intermetallic WIrCuAl₃ in P2/m, no. 10
functional: PBEsol
speed of sound (longitudinal, polycrystalline): 4.879 km s⁻¹
isotropic aggregate V_S: 2.453 km s⁻¹
Debye temperature derived from elastic moduli: 318.5 K

La₄VP₂Se in P2/m, no. 10
functional: HSE06
remark: not the ground state
speed of sound (longitudinal, polycrystalline): 4.272 km s⁻¹
isotropic aggregate V_S: 2.312 km s⁻¹
Debye temperature derived from elastic moduli: 250.9 K

intermetallic TiFe₅ in F-43m, no. 216
functional: SevenNet-l3i5 (machine-learned potential)
speed of sound (longitudinal, polycrystalline): 5.208 km s⁻¹
isotropic aggregate V_S: 2.788 km s⁻¹
Debye temperature derived from elastic moduli: 401.1 K

Ca3GeO5 in P-43m
functional: MACE-MPA-0 (machine-learned potential)
speed of sound (longitudinal, polycrystalline): 6.120 km s⁻¹
isotropic aggregate V_S: 2.625 km s⁻¹
Debye temperature derived from elastic moduli: 359.5 K

Mg₄La₄CdHg₃In₄ in P-43m, no. 215, constrained to the Mg₄La₄Zn₃CdIn₄ lattice
functional: PET-OMat-S (machine-learned potential)
speed of sound (longitudinal, polycrystalline): 3.451 km s⁻¹
isotropic aggregate V_S: 1.666 km s⁻¹
Debye temperature derived from elastic moduli: 189.8 K

Ta4MoWFe2 in P4/mmm, 1 + 1 superlattice
functional: LDA
speed of sound (longitudinal, polycrystalline): 4.877 km s⁻¹
isotropic aggregate V_S: 2.321 km s⁻¹
Debye temperature derived from elastic moduli: 316.4 K

intermetallic NbAgCu₄ in F-43m, no. 216
functional: PET-OMat-S (machine-learned potential)
speed of sound (longitudinal, polycrystalline): 4.988 km s⁻¹
isotropic aggregate V_S: 2.609 km s⁻¹
Debye temperature derived from elastic moduli: 363.8 K

MnFe2In3 in Cmmm
functional: PBEsol
speed of sound (longitudinal, polycrystalline): 4.460 km s⁻¹
isotropic aggregate V_S: 2.340 km s⁻¹
Debye temperature derived from elastic moduli: 309.1 K